Calculated properties

According to r²SCAN + SOC, BiInS2 (space group C2/m, monoclinic) (remark: The undoped crystal's own electrons and holes change the coefficient by 10 μV/K or more up to 10²⁰ per cm³ at 300 K, up to 10²⁰ at 600 K and up to 10²⁰ at 900 K, and the second set's often at heavier doping and lower temperature too. Those values hang on the overlap, and on giving electrons and holes the same relaxation time. r2SCAN can close a real gap. HSE06 gives these bands no gap) has a undoped Seebeck coefficient with scattering by density of states (600 K) of 12 μV/K and a undoped Seebeck coefficient with scattering by density of states (900 K) of 25 μV/K.